{"formula": "K3LaEr2Se6", "sg": "C2/m", "xc": "r2SCAN+rVV10", "remark": "4f levels left out", "energy above hull [meV/atom]": 9, "density [g/cm³]": 5.05}